DFT results

Formula	Symmetry	Theory	Result
RuPd₈	I4/mmm, tetragonal	r2SCAN meta-GGA	Drude plasma frequency 5.65 eV; RMS Fermi velocity 4.50 ×10⁵ m/s; ρλ 9.23 ×10⁻¹⁶ Ω m²; plasma frequency along the direction where it is lowest 5.60 eV; max. plasma freq. 5.75 eV; product of bulk resistivity and mean free path (ρ_0λ) along the optimal axis 8.76 ×10⁻¹⁶ Ω m²
Er₄Ir₇Ge₆	Im-3m, cubic	r2SCAN meta-GGA	Drude plasma frequency 2.59 eV; RMS Fermi velocity 3.82 ×10⁵ m/s; ρλ 30.2 ×10⁻¹⁶ Ω m²